With PET-OMat-S (machine-learned potential), we obtain for HgZn7S4Se4 (P3m1) a volume of the unit cell (16 atoms) of 362.7 Å³ and a volume per atom of 22.67 Å³.
Calculations on NiTbSb (F-43m) with PET-OMat-S (machine-learned potential) yield a unit-cell volume of 258.2 Å³ and a number of atoms in the cell of 12.
With r2SCAN+U, we obtain for NiCu3O5 (P-1) a unit-cell volume of 185.2 Å³ and a number of atoms in the cell of 18.
Calculations on VCaO2 (R-3m) with HSEsol (remark: not the ground state) yield a volume of the unit cell (hexagonal axes) of 135.8 Å³ and a number of atoms in the cell of 12.
Calculations on Mo6AlGe (Pm-3) with r2SCAN+SOC yield a cell volume V (Z = 1) of 120.6 Å³ and a volume per atom of 15.07 Å³.
With r2SCAN meta-GGA, we obtain for Sc4AlN5 (R-3m) a volume of the conventional unit cell (hexagonal axes) of 322.6 Å³, a number of formula units Z of 3 and a volume per atom of 10.75 Å³.
Calculations on NbZr2 (I4/mmm) with DFT (PBEsol) yield a cell volume (Z = 2) of 122.2 Å³.
Calculations on Ga3Cu3SiSe8 (P-4) with r2SCAN+SOC yield a unit-cell volume (Z = 1) of 336.5 Å³.
With MEAM (force field), we obtain for CoFe2Mn3 (Cm) a unit cell volume (Z = 2) of 142.1 Å³.
With r2SCAN meta-GGA, we obtain for uklonskovite (NaMg(SO4)F·2H2O) a volume of the conventional unit cell of 269.9 Å³, a number of formula units Z of 2 and a volume per atom of 9.640 Å³.
With HSE06 hybrid DFT, we obtain for Zn3Mg3S4Se2 (P3m1) a cell volume (12 atoms) of 268.6 Å³ and a volume per atom of 22.38 Å³.
Calculations on Fe2BiScO6 (R3) with DFT (PBEsol) yield a volume of the unit cell (hexagonal axes, Z = 3) of 341.4 Å³ and a volume per atom of 11.38 Å³.
Calculations on Fe4STe3 (P4mm) with rev-vdW-DF2 yield a conventional cell volume of 161.0 Å³ and a number of formula units Z of 1.
With r2SCAN+rVV10, we obtain for AlCuTeS (Cc) a volume of the unit cell (Z = 4) of 355.2 Å³ and a volume per atom of 22.20 Å³.
With GFN1-xTB (tight binding), we obtain for Al2Ga3As5 (I-4m2) a cell volume V of 461.1 Å³, a number of formula units Z of 2 and a volume per atom of 23.05 Å³.
Calculations on IrY2 (Pnma) with r2SCAN meta-GGA yield a unit cell volume of 293.8 Å³ and a number of atoms in the cell of 12.
Calculations on ZnFe3P4O14 (P2_1/c) with r2SCAN+U yield a conventional cell volume of 476.1 Å³, a number of atoms in the cell of 44 and a volume per atom of 10.82 Å³.
Calculations on FeCoHTeO6 (Pc) with r2SCAN+U yield a unit cell volume of 201.6 Å³ and a number of atoms in the cell of 20.
With r2SCAN+rVV10, we obtain for AuS (C2/m) a unit cell volume (Z = 4) of 172.5 Å³.
Calculations on SiS2 (P6_3mc) with vdW-DF-cx yield a unit cell volume (6 atoms) of 108.6 Å³.
Calculations on Ag2LiAsSe4 (I-4) with r2SCAN+D3(BJ) yield a unit-cell volume of 393.0 Å³ and a number of formula units Z of 2.
Calculations on GaFeO4 (I4_1md) with CHGNet 0.3.0 (machine-learned potential) yield a cell volume of 250.2 Å³ and a number of formula units Z of 4.
Calculations on NaAu (Fm-3m) with LC-ωPBE yield a unit cell volume (8 atoms) of 213.0 Å³.
With PET-OMAD-S (machine-learned potential), we obtain for ZrSc2N (Immm) a cell volume (8 atoms) of 140.8 Å³.